Q: What does r²SCAN give for PtPdNiTi in I-4m2?
A: The conventional cell volume is 111.1 Å³ and the number of formula units Z is 2.

Task: estimate the rev-vdW-DF2 result for AuK4ICl2 in P2/m.
Answer: unit cell volume 285.6 Å³, number of formula units Z 1 and volume per atom 35.70 Å³